BiBaSeS (space group R3m) was studied in PET-OMat-S (machine-learned potential), where its lowest optical phonon at the zone centre (negative if imaginary) equals 40.79 cm⁻¹.

Within MACE-MPA-0 (machine-learned potential), Ir5Ga3 (space group Cmmm) is found to have a lowest optical phonon at the zone centre (negative if imaginary) of -29.95 cm⁻¹.

Within r2SCAN meta-GGA, BaYF5 (space group P4/mmm) (-0.75% biaxial strain in the (001) plane) is found to have a lowest optical phonon at the zone centre (negative if imaginary) of 94.69 cm⁻¹, a mean electronic relative permittivity of 2.553, a long-wavelength refractive index (mean over directions) of 1.598 and a birefringence (extraordinary less ordinary index) of -0.023.

Within MACE-MPA-0 (machine-learned potential), CoFeMn2Y2Ge4 (space group C222) is found to have a lowest optical phonon at the zone centre (negative if imaginary) of 36.26 cm⁻¹.

Within PET-OMat-S (machine-learned potential), Sn2Si4C5Ge (space group Pmm2) is found to have a lowest optical phonon at the zone centre (negative if imaginary) of 92.52 cm⁻¹.

AuTa (space group P4/mmm) (at the lattice parameters of TaPt) was studied in HSE06 hybrid DFT, where its lowest optical phonon at the zone centre (negative if imaginary) equals 127.1 cm⁻¹.

Within DFT (PBEsol), Al3Cu2Ru (space group P4/mmm) is found to have a lowest optical phonon at the zone centre (negative if imaginary) of 121.9 cm⁻¹, a resistivity from phonons at 300 K (in the basal plane) of 6.913 μΩ cm, a resistivity from phonons at 300 K (along c) of 9.667 μΩ cm, an electron-phonon coupling constant λ of 0.198 and an electrons' mean free path at 300 K of 22.62 nm.

Mg2AsN3 (space group Cmc21) was studied in r2SCAN meta-GGA, where its lowest optical phonon at the zone centre (negative if imaginary) equals 189.9 cm⁻¹, its mean lattice thermal conductivity at 300 K equals 42.11 W/(m K) and its mean lattice thermal conductivity at 300 K with a single isotope of each element equals 43.40 W/(m K).

Within rVV10, C18H4Br4N4S4 (space group P-1) is found to have a lowest optical phonon at the zone centre (negative if imaginary) of 35.99 cm⁻¹.

manganese disilicide (space group P6422) was studied in HISS (remark: doubtful), where its lowest optical phonon at the zone centre (negative if imaginary) equals 90.13 cm⁻¹.

CdBaPH (space group P63mc) was studied in PET-OMat-S+D3(BJ) (machine-learned potential), where its lowest optical phonon at the zone centre (negative if imaginary) equals 59.99 cm⁻¹.

ZnPdLaSi2 (space group I-4m2) (at the lattice parameters of LaPdZnGe2) was studied in DFT (PBEsol), where its lowest optical phonon at the zone centre (negative if imaginary) equals 79.53 cm⁻¹.

InSrCsI6 (space group P312) was studied in PET-MAD-S 1.6 (machine-learned potential), where its lowest optical phonon at the zone centre (negative if imaginary) equals 11.00 cm⁻¹.

Nb2TiZrSi2 (space group P4mm) was studied in HSE06 hybrid DFT, where its lowest optical phonon at the zone centre (negative if imaginary) equals 141.1 cm⁻¹.

A15 SnV3 (-1% uniaxial strain parallel to [110]) was studied in PET-MAD-S 1.6 (machine-learned potential), where its lowest optical phonon at the zone centre (negative if imaginary) equals 77.96 cm⁻¹.

CdZnHgMgTe4 (space group Cm) (biaxial ε_∥ = -2%, (010) plane) was studied in DFT (PBEsol), where its lowest optical phonon at the zone centre (negative if imaginary) equals 22.60 cm⁻¹.

Cu2IrFe (space group P4mm) was studied in HSE06 hybrid DFT (remark: not the ground state), where its lowest optical phonon at the zone centre (negative if imaginary) equals 99.91 cm⁻¹.

Within DFT (PBEsol), Al5AsSb4 (space group R3m) (under 6 GPa pressure) is found to have a lowest optical phonon at the zone centre (negative if imaginary) of 31.83 cm⁻¹.

BiInRb2I6 (space group R-3) was studied in DFT (PBEsol), where its lowest optical phonon at the zone centre (negative if imaginary) equals 22.61 cm⁻¹.

Ni2Mo (space group Fd-3m) was studied in DFT (PBEsol), where its lowest optical phonon at the zone centre (negative if imaginary) equals 110.1 cm⁻¹.

Within PET-MAD-S 1.6 (machine-learned potential), La2AgIn3 (space group P3m1) is found to have a lowest optical phonon at the zone centre (negative if imaginary) of 76.80 cm⁻¹.

Cr3VB2 (space group Fmm2) (+0.8% uniaxial strain parallel to [001]) was studied in PET-OMat-S (machine-learned potential), where its lowest optical phonon at the zone centre (negative if imaginary) equals -169.8 cm⁻¹.

Within r2SCAN meta-GGA, In2Te (space group R-3m) (under 2 GPa pressure) is found to have a lowest optical phonon at the zone centre (negative if imaginary) of 51.09 cm⁻¹.

Within DFT (PBEsol), Fe5SiAs (space group P4/mmm) ((001) in-plane biaxial strain of -3%, no out-of-plane cell relaxation) is found to have a lowest optical phonon at the zone centre (negative if imaginary) of 125.2 cm⁻¹.

wurtzite indium(III) arsenide (space group P63mc) (+0.8% uniaxial strain parallel to [0001]) was studied in vdW-DF2, where its lowest optical phonon at the zone centre (negative if imaginary) equals 39.07 cm⁻¹.

Within DFT (PBEsol), NaSr2LaSe4 (space group P2/m) is found to have a lowest optical phonon at the zone centre (negative if imaginary) of 60.98 cm⁻¹, a mean electronic relative permittivity of 5.878 and a long-wavelength refractive index (mean over directions) of 2.425.

Within PET-MAD-S 1.6 (machine-learned potential), Sn2CdSe2Te (space group P3m1) (biaxial ε_∥ = -1.5%, (0001) plane) is found to have a lowest optical phonon at the zone centre (negative if imaginary) of 45.11 cm⁻¹.

Within HSE06 hybrid DFT, AuBO2 (space group Fmmm) is found to have a lowest optical phonon at the zone centre (negative if imaginary) of 86.49 cm⁻¹.

Within PET-OMAD-S (machine-learned potential), InGaNAs (space group Pmm2) is found to have a lowest optical phonon at the zone centre (negative if imaginary) of 39.73 cm⁻¹.

PbSn2Ni3 (space group R32) was studied in r2SCAN meta-GGA, where its lowest optical phonon at the zone centre (negative if imaginary) equals 75.82 cm⁻¹.

Within r2SCAN+D3(BJ), lithium hexafluorotantalate (space group C2/m) is found to have a lowest optical phonon at the zone centre (negative if imaginary) of -36.15 cm⁻¹, a mean electronic relative permittivity of 2.096 and a long-wavelength refractive index (mean over directions) of 1.448.

Ag3Cu (space group I4/mmm) was studied in HSE06 hybrid DFT, where its lowest optical phonon at the zone centre (negative if imaginary) equals 97.61 cm⁻¹.